Q: What does HSE06 hybrid DFT give for KPu2F6 (I4/mmm)?
A: The theoretical bandgap is 0.00 eV.